Simulation summary

Q: What does r2SCAN+U give for Rb5Ce2Cl12 (C2/m)?
A: The partial DOS of Ce 5d states at E_F per eV and Ce atom is 0.002, the partial DOS of Ce 4f states at E_F per eV and Ce atom is 5.33 and the partial DOS of Cl 3p states at E_F per eV and Cl atom is 0.033.